DFT results

crystal, space group, functional, frequency of the softest zone-centre optic mode with a machine-learning interatomic potential (negative when imaginary) [cm-1], MLIP highest zone-center phonon frequency without the non-analytical correction [cm-1], MLIP-predicted frequency of the softest cell-doubling mode (negative for an unstable mode) [cm-1], "frequency of the most unstable phonon mode with a machine-learned interatomic potential (negative, or 0 if all modes are stable) [cm-1]", MLIP maximum phonon frequency [cm-1], mean phonon frequency ⟨ω⟩ (MLIP) [cm-1]
ZrSnGe, Cmcm, "PET-MAD, harmonic, on a structure that the potential relaxed and DFT didn't", 81, 207, 48, 0, 225, 140